Calculated properties

r²SCAN+rVV10 gives TcCl3 [C2/m, #12] a net magnetic moment of the monolayer of 1 μB per formula unit, a monolayer thickness between outermost atomic centers of 3.20 Å, a monolayer strain on release from the crystal of 0.0 %, a bulk interlayer spacing of 5.91 Å and a minimum interatomic separation between neighbouring layers of 3.47 Å.